Calculated properties

Formula	Space group	Case	Method	Result
MnVO(PO₄)	C2/c	-	r²SCAN+rVV10	spin polarisation of a current along its best direction 0.0 %; largest altermagnetic splitting 0.00 eV; mean altermagnetic splitting 0.000 eV; lead of the best altermagnetic order over the best other -34.5 meV per magnetic atom
NaP₃	R3̄m	-	WC	volume 30.8 Å³/atom
Cr₅O₈	C2/m	-	r²SCAN	net moment 0.62 μB/atom
KGeAs	P6₃mc	-	r²SCAN	density 3.79 g/cm³; energy above competing phases 34 meV/atom; cohesive energy 2.93 eV/atom
ThRh2Ge2	I4/mmm	-	r²SCAN	density 10.68 g/cm³; energy above competing phases 22 meV/atom; cohesive energy 5.82 eV/atom; states at Fermi level 0.66 per eV per atom
MoRuNiAl	P4mm	with the lattice vectors of TaRuNiAl	AM05	calculated band gap 0.00 eV
ordered Cs₀.₇₅Na₀.₂₅Au	Pmmn	-	r²SCAN	energy of formation -0.26 eV/atom
Cs8Zr4SbF21	P1	-	r²SCAN	density 4.32 g/cm³; cohesive energy 4.89 eV/atom
LiCaAs	P6₃/mmc	-	r²SCAN+rVV10	net moment 0.00 μB/atom
BaNiSn₂	Cmcm	-	r²SCAN	width of the hyperbolic range of photon energy 0.00 eV; chroma C* 1; lightness L* 71; redness a* 1; yellowness b* -1; least plasma energy over polarisations 3.04 eV
Ra2SrBr6	P-62m	-	r²SCAN	electronic permittivity 3.48
RbSe3Cl	R3m	-	GGA-PBEsol	energy of formation -0.42 eV/atom